[DFT-r2SCAN] YRu2Zn20 in Fd-3m, (110) facet, a half-occupied layer of RuZn termination above 2 Zn: specific surface energy = 1.5 J/m²
[DFT-r2SCAN] Cd2Ge2AsP3 in C2, (100) facet, a half-occupied layer of P termination above CdGe: specific surface energy = 0.8 J/m²
[DFT-r2SCAN] PuTe in Fm-3m, (110) surface, 6.5 Å film (remark: doubtful: it includes the strain energy of another functional's geometry): specific surface energy = 0.6 J/m²
[HISS] RhNbO4 in P2/c, (010) facet, 11.4 Å slab (remark: doubtful: it includes the strain energy of another functional's geometry): specific surface energy = 1.7 J/m²